We ran r²SCAN+U on Ca2Mn(PO4)2·2H2O [P-1] and found that its gap slope with pressure is 20.0 meV/GPa, its calculated gap slope with log volume is -1.68 eV, its calculated least direct gap slope with log volume is -1.59 eV, its log moment slope with log volume is 0.01 and its hydrostatic bulk modulus is 84.0 GPa.
We ran r2SCAN on barite-type BeBaF4 and found that its gap slope with pressure is 101 meV/GPa, its calculated gap slope with log volume is -6.08 eV, its calculated least direct gap slope with log volume is -5.80 eV and its hydrostatic bulk modulus is 60.2 GPa.
We ran r²SCAN+U on Fe2NdBaO5 [No. 51] (remark: 4f levels left out; 4f moments left out) and found that its gap slope with pressure is -23.0 meV/GPa, its calculated gap slope with log volume is 3.05 eV, its calculated least direct gap slope with log volume is 3.20 eV, its log moment slope with log volume is 0.17 and its hydrostatic bulk modulus is 133 GPa.
When scheelite NbCeO4 is calculated with r²SCAN+U, the gap slope with pressure is -51.2 meV/GPa, the calculated gap slope with log volume is 6.09 eV, the calculated least direct gap slope with log volume is 5.21 eV, the log moment slope with log volume is 0.04 and the hydrostatic bulk modulus is 119 GPa.
We ran r2SCAN on SbOF3 [No. 19] and found that its gap slope with pressure is 46.6 meV/GPa, its calculated gap slope with log volume is -2.14 eV, its calculated least direct gap slope with log volume is -2.30 eV and its hydrostatic bulk modulus is 45.9 GPa.
When ordered Ga0.75Al0.25P [No. 215] is calculated with r2SCAN, the gap slope with pressure is -16.3 meV/GPa, the calculated gap slope with log volume is 1.44 eV, the calculated least direct gap slope with log volume is 1.86 eV and the hydrostatic bulk modulus is 88.3 GPa.
When AuLaOSe [No. 67] is calculated with r2SCAN, the gap slope with pressure is -18.2 meV/GPa, the calculated gap slope with log volume is 1.41 eV, the calculated least direct gap slope with log volume is 1.87 eV and the hydrostatic bulk modulus is 77.3 GPa.